DFT results

At the HSE06 + SOC level, electrons in C6H4AgN5 [P-1] (remark: The electrons are so heavy that they may hop rather than move in bands, which the calculation assumes) shows a S at carrier concentration 1e+18 cm⁻³ and T = 600 K of -745 uV/K, a S at carrier concentration 1e+19 cm⁻³ and T = 600 K of -547 uV/K, a S at carrier concentration 1e+20 cm⁻³ and T = 600 K of -348 uV/K and a S at carrier concentration 1e+21 cm⁻³ and T = 600 K of -144 uV/K.
At the r²SCAN + SOC level, electrons as charge carriers in ZnRb$_2$H$_4$ [#62] shows a S at carrier concentration 1e+18 cm⁻³ and T = 600 K of -656 uV/K, a S at carrier concentration 1e+19 cm⁻³ and T = 600 K of -458 uV/K, a S at carrier concentration 1e+20 cm⁻³ and T = 600 K of -264 uV/K and a S at carrier concentration 1e+21 cm⁻³ and T = 600 K of -89 uV/K.
According to r²SCAN + SOC, electrons as charge carriers in ordered Cs$_{0.5}$Li$_{0.5}$NH$_2$SO$_3$ [#2] has a S at carrier concentration 1e+18 cm⁻³ and T = 600 K of -502 uV/K, a S at carrier concentration 1e+19 cm⁻³ and T = 600 K of -306 uV/K and a S at carrier concentration 1e+20 cm⁻³ and T = 600 K of -131 uV/K.
At the HSE06 + SOC level, electrons as charge carriers in Rb$_3$B$_{12}$H$_{12}$Cl [#166] shows a S at carrier concentration 1e+18 cm⁻³ and T = 600 K of -480 uV/K, a S at carrier concentration 1e+19 cm⁻³ and T = 600 K of -285 uV/K and a S at carrier concentration 1e+20 cm⁻³ and T = 600 K of -115 uV/K.
At the r²SCAN + SOC level, electrons as charge carriers in CH$_4$LiO$_3$P [#14] shows a S at carrier concentration 1e+18 cm⁻³ and T = 600 K of -521 uV/K, a S at carrier concentration 1e+19 cm⁻³ and T = 600 K of -325 uV/K and a S at carrier concentration 1e+20 cm⁻³ and T = 600 K of -145 uV/K.
According to HSE06 + SOC, holes in CdZn3O4 [Pmn21] has a S at carrier concentration 1e+18 cm⁻³ and T = 600 K of 732 uV/K, a S at carrier concentration 1e+19 cm⁻³ and T = 600 K of 534 uV/K, a S at carrier concentration 1e+20 cm⁻³ and T = 600 K of 339 uV/K and a S at carrier concentration 1e+21 cm⁻³ and T = 600 K of 164 uV/K.
According to r²SCAN + SOC, holes in Sr2CdUO6 [P21/c] has a S at carrier concentration 1e+18 cm⁻³ and T = 600 K of 759 uV/K, a S at carrier concentration 1e+19 cm⁻³ and T = 600 K of 561 uV/K, a S at carrier concentration 1e+20 cm⁻³ and T = 600 K of 364 uV/K and a S at carrier concentration 1e+21 cm⁻³ and T = 600 K of 174 uV/K.
At the HSE06 + SOC level, electrons as charge carriers in Ga$_2$Ag$_2$GeO$_6$ [#12] shows a S at carrier concentration 1e+18 cm⁻³ and T = 600 K of -469 uV/K, a S at carrier concentration 1e+19 cm⁻³ and T = 600 K of -274 uV/K and a S at carrier concentration 1e+20 cm⁻³ and T = 600 K of -107 uV/K.